| compound | symmetry | theory | HSE06 bulk modulus [GPa] | shear modulus (HSE06) [GPa] | HSE06 Young's modulus [GPa] |
|---|---|---|---|---|---|
| Ni<sub>5</sub>CoSi<sub>3</sub> | No. 62 | hybrid DFT (HSE06) | 199 | 80 | 212 |